Calculated properties

At the r²SCAN + spin-orbit coupling level, holes in TlSe-type InGaTe2 (I4/mcm) (remark: The undoped crystal's own electrons and holes change the coefficient by 10 μV/K or more up to 10²⁰ per cm³ at 300 K, up to 10²⁰ at 600 K and up to 10²⁰ at 900 K, and the second set's often at heavier doping and lower temperature too. Those values, of which some even have their sign reversed, hang on the overlap, and on giving electrons and holes the same relaxation time. r2SCAN can close a real gap. HSE06 gives these bands a gap of 0.05 eV) shows a peak thermoelectric power factor per relaxation time at 300 K of 4.4 ×10¹⁰ W/(m K² s), a peak thermoelectric power factor per relaxation time at 600 K of 7.8 ×10¹⁰ W/(m K² s) and a peak thermoelectric power factor per relaxation time at 900 K of 11 ×10¹⁰ W/(m K² s).
At the HSE06 + spin-orbit coupling level, conduction-band electrons in AgGaGeSe$_4$ (I-4) shows a peak thermoelectric power factor per relaxation time at 300 K of 6.1 ×10¹⁰ W/(m K² s), a peak thermoelectric power factor per relaxation time at 600 K of 20 ×10¹⁰ W/(m K² s) and a peak thermoelectric power factor per relaxation time at 900 K of 32 ×10¹⁰ W/(m K² s).